{"formula": "Sr3GeSe4", "sg": "Pm-3m, No. 221", "xc": "r2SCAN meta-GGA", "unit cell volume [Å³]": 233.1, "number of atoms in the cell": 8}
{"formula": "MgSnO2", "sg": "P4mm, No. 99", "xc": "rev-vdW-DF2", "unit cell volume [Å³]": 71.84, "number of atoms in the cell": 4}
{"formula": "CeCu4Al", "sg": "Cmmm, No. 65", "xc": "r2SCAN meta-GGA", "unit cell volume (Z = 2) [Å³]": 189.0}
{"formula": "Nb3Si", "sg": "Pm-3m, No. 221", "xc": "r2SCAN meta-GGA", "unit cell volume [Å³]": 66.82, "number of formula units Z": 1}
{"formula": "Zr4InGeC2", "sg": "P-6m2, No. 187", "xc": "r2SCAN meta-GGA", "unit cell volume [Å³]": 139.9, "number of atoms in the cell": 8}
{"formula": "thorium disilicide", "sg": "P6/mmm, No. 191", "xc": "OFR2", "unit cell volume (3 atoms) [Å³]": 60.36}
{"formula": "Na2PbSnF6", "sg": "R3, No. 146", "xc": "DFT (PBEsol)", "unit cell volume (hexagonal axes, Z = 3) [Å³]": 482.7, "volume per atom [Å³]": 16.09}
{"formula": "Ge2SnSiO8", "sg": "Pmmm, No. 47", "xc": "DFT (PBEsol)", "unit cell volume [Å³]": 117.1, "number of atoms in the cell": 12}
{"formula": "La4ThBi5", "sg": "I4/m, No. 87", "xc": "r2SCAN+rVV10", "unit cell volume (20 atoms) [Å³]": 713.2, "volume per atom [Å³]": 35.66}
{"formula": "Zr5CuSn3", "sg": "P63/mcm, No. 193", "xc": "r2SCAN meta-GGA", "unit cell volume (Z = 2) [Å³]": 380.7}
{"formula": "InGaAlN3", "sg": "P3m1, No. 156", "xc": "PET-OMAD-S (machine-learned potential)", "unit cell volume [Å³]": 74.40, "number of atoms in the cell": 6}
{"formula": "Sc2HfIn3", "sg": "P4/mmm, No. 123", "xc": "MACE-MPA-0 (machine-learned potential)", "unit cell volume (6 atoms) [Å³]": 133.3}